SrLaN₂ (C2/m) | r2SCAN | plasma frequency: 1.18 eV | rms band velocity at the Fermi level: 2.24 ×10⁵ m/s | interconnect figure of merit ρλ: 85.7 ×10⁻¹⁶ Ω m² | minimum plasma frequency: 0.78 eV | max. plasma freq.: 1.54 eV | ρλ product along the best axis: 50.2 ×10⁻¹⁶ Ω m²
Ac₃InGa₅O₁₄ (P321) | r2SCAN | plasma frequency: 0.58 eV | rms band velocity at the Fermi level: 0.61 ×10⁵ m/s | interconnect figure of merit ρλ: 95.0 ×10⁻¹⁶ Ω m² | minimum plasma frequency: 0.49 eV | max. plasma freq.: 0.74 eV | ρλ product along the best axis: 61.2 ×10⁻¹⁶ Ω m²
MgPt6In (P4/mmm) | r2SCAN | plasma frequency: 5.44 eV | rms band velocity at the Fermi level: 4.71 ×10⁵ m/s | interconnect figure of merit ρλ: 8.70 ×10⁻¹⁶ Ω m² | minimum plasma frequency: 5.31 eV | max. plasma freq.: 5.50 eV | ρλ product along the best axis: 8.43 ×10⁻¹⁶ Ω m²
TiNb₂C₂ (C2/c) | r2SCAN | plasma frequency: 3.63 eV | rms band velocity at the Fermi level: 3.10 ×10⁵ m/s | interconnect figure of merit ρλ: 13.2 ×10⁻¹⁶ Ω m² | minimum plasma frequency: 2.55 eV | max. plasma freq.: 4.78 eV | ρλ product along the best axis: 8.65 ×10⁻¹⁶ Ω m²
HoCoC₂ (Amm2) | r2SCAN | plasma frequency: 2.22 eV | rms band velocity at the Fermi level: 2.52 ×10⁵ m/s | interconnect figure of merit ρλ: 27.2 ×10⁻¹⁶ Ω m² | minimum plasma frequency: 2.04 eV | max. plasma freq.: 2.46 eV | ρλ product along the best axis: 20.5 ×10⁻¹⁶ Ω m²
Zr₂NiIr (Amm2) | r2SCAN | plasma frequency: 4.17 eV | rms band velocity at the Fermi level: 3.89 ×10⁵ m/s | interconnect figure of merit ρλ: 12.0 ×10⁻¹⁶ Ω m² | minimum plasma frequency: 3.54 eV | max. plasma freq.: 4.60 eV | ρλ product along the best axis: 10.1 ×10⁻¹⁶ Ω m²
zincblende CrN | r2SCAN | plasma frequency: 5.45 eV | rms band velocity at the Fermi level: 6.22 ×10⁵ m/s | interconnect figure of merit ρλ: 10.3 ×10⁻¹⁶ Ω m² | degree of spin polarization of the current: 4 %
Ca₂Pt₃AuSi₄ (P4̄m2) | r2SCAN | plasma frequency: 4.99 eV | rms band velocity at the Fermi level: 6.84 ×10⁵ m/s | interconnect figure of merit ρλ: 14.0 ×10⁻¹⁶ Ω m² | minimum plasma frequency: 2.64 eV | max. plasma freq.: 5.82 eV | ρλ product along the best axis: 10.3 ×10⁻¹⁶ Ω m²
Ba₂AgZrTe₅ (Cmc2₁) | r²SCAN+rVV10 | plasma frequency: 1.59 eV | rms band velocity at the Fermi level: 2.78 ×10⁵ m/s | interconnect figure of merit ρλ: 56.7 ×10⁻¹⁶ Ω m² | minimum plasma frequency: 0.92 eV | max. plasma freq.: 2.05 eV | ρλ product along the best axis: 36.0 ×10⁻¹⁶ Ω m²
In3Ga3Sn (R-3) | r2SCAN | plasma frequency: 6.24 eV | rms band velocity at the Fermi level: 10.0 ×10⁵ m/s | interconnect figure of merit ρλ: 13.5 ×10⁻¹⁶ Ω m² | minimum plasma frequency: 5.45 eV | max. plasma freq.: 6.59 eV | ρλ product along the best axis: 12.3 ×10⁻¹⁶ Ω m²
YGeSi (Cmcm) | r2SCAN | plasma frequency: 5.27 eV | rms band velocity at the Fermi level: 7.28 ×10⁵ m/s | interconnect figure of merit ρλ: 14.3 ×10⁻¹⁶ Ω m² | minimum plasma frequency: 2.62 eV | max. plasma freq.: 6.51 eV | ρλ product along the best axis: 9.81 ×10⁻¹⁶ Ω m²
TbIr3B2 (P6/mmm) | r2SCAN | plasma frequency: 4.27 eV | rms band velocity at the Fermi level: 5.81 ×10⁵ m/s | interconnect figure of merit ρλ: 16.8 ×10⁻¹⁶ Ω m² | minimum plasma frequency: 3.34 eV | max. plasma freq.: 5.70 eV | ρλ product along the best axis: 9.96 ×10⁻¹⁶ Ω m²
V₄Mn₅Si (P4/mmm) | r2SCAN | plasma frequency: 3.87 eV | rms band velocity at the Fermi level: 4.53 ×10⁵ m/s | interconnect figure of merit ρλ: 16.0 ×10⁻¹⁶ Ω m² | minimum plasma frequency: 2.21 eV | max. plasma freq.: 4.47 eV | ρλ product along the best axis: 12.5 ×10⁻¹⁶ Ω m²
CuAu₂GeTe₄ (I4̄) | r²SCAN+rVV10 | plasma frequency: 3.16 eV | rms band velocity at the Fermi level: 4.95 ×10⁵ m/s | interconnect figure of merit ρλ: 26.1 ×10⁻¹⁶ Ω m² | minimum plasma frequency: 3.11 eV | max. plasma freq.: 3.19 eV | ρλ product along the best axis: 25.3 ×10⁻¹⁶ Ω m²
Sc₃Ni₄As₄ (Pm) | r2SCAN | plasma frequency: 2.61 eV | rms band velocity at the Fermi level: 2.58 ×10⁵ m/s | interconnect figure of merit ρλ: 19.7 ×10⁻¹⁶ Ω m² | minimum plasma frequency: 1.98 eV | max. plasma freq.: 3.39 eV | ρλ product along the best axis: 11.3 ×10⁻¹⁶ Ω m²
Nb₃Ir₂In₃ (P6̄2m) | r2SCAN | plasma frequency: 3.19 eV | rms band velocity at the Fermi level: 3.65 ×10⁵ m/s | interconnect figure of merit ρλ: 20.1 ×10⁻¹⁶ Ω m² | minimum plasma frequency: 2.84 eV | max. plasma freq.: 3.79 eV | ρλ product along the best axis: 13.3 ×10⁻¹⁶ Ω m²